| crystal | space group | method | volume [Å³/atom] |
|---|---|---|---|
| Fe4Nb4Sb3As | P-43m | revTPSS | 16.7 |
| niobium molybdenum boride (Nb2MoB) | Cmcm | r²SCAN | 14.1 |